[PET-MAD-S 1.6 (machine-learned potential)] CuO (P63mc): conventional cell volume = 44.75 Å³, number of atoms in the cell = 4
[RPBE] AlI₃ (P2₁/c, No. 14) (remark: it relaxed far from the starting structure): conventional cell volume (Z = 4) = 1162 Å³, volume per atom = 72.63 Å³
[SevenNet-l3i5 (machine-learned potential)] PdAg₂CuSn₂ (Immm, No. 71): conventional cell volume (Z = 2) = 231.8 Å³
[r2SCAN meta-GGA] Cu₃InSn₃Bi (Pmm2, No. 25): conventional cell volume (Z = 1) = 182.7 Å³
[BEEF-vdW] Ca₃Zn₃Cd (Imm2, No. 44): conventional cell volume = 373.3 Å³, number of formula units Z = 2, volume per atom = 26.66 Å³
[PET-OMat-S (machine-learned potential)] Sc2In2GaN5 (R-3m): conventional cell volume (hexagonal axes) = 353.3 Å³, number of formula units Z = 3, volume per atom = 11.78 Å³
[GFN1-xTB (tight binding)] B₆N₅As (Cm, No. 8): conventional cell volume = 171.7 Å³, number of atoms in the cell = 24
[DFT (PBEsol)] K₂AsBr₅ (C2, No. 5): conventional cell volume (Z = 2) = 642.0 Å³
[DFT (PBEsol)] MoAl (Fd3̄m, No. 227): conventional cell volume (16 atoms) = 235.4 Å³
[r2SCAN meta-GGA] TiWGe (I4mm, No. 107): conventional cell volume = 92.71 Å³, number of formula units Z = 2, volume per atom = 15.45 Å³
[MACE-MPA-0 (machine-learned potential)] Sr2TiZrO6 (P4/mmm): conventional cell volume (10 atoms) = 134.9 Å³
[PET-OMat-S (machine-learned potential)] AlGa₃P₄ (P4̄3m, No. 215): conventional cell volume = 167.0 Å³, number of formula units Z = 1